Computed values

When YAg7F12 (P-1, no. 2) is calculated with HSE, the calculated Eg^dir is 1.85 eV.